formula; space group; method; remark; highest zone-center phonon frequency [cm-1]
Co2As2O7; Cm; r2SCAN+U; without LO-TO splitting; 965